{"formula": "Mg2Ge2SbP3", "sg": "C2, No. 5", "xc": "DFT (r2SCAN)", "volume of the conventional unit cell [Å³]": 385.0, "number of formula units Z": 2}